Ir2CuPtAl4 (space group C222) by DFT-PBEsol -> volume of the unit cell 218.8 Å³, number of formula units Z 2
tetragonal ZnBeO₂ (space group No. 122) by DFT (r2SCAN) -> volume of the unit cell 143.4 Å³, number of atoms in the cell 16, volume per atom 8.960 Å³